Q: What does rev-vdW-DF2 give for Zr3S2Se2Te2 (P3m1)?
A: The formation enthalpy is -1.1 eV per atom.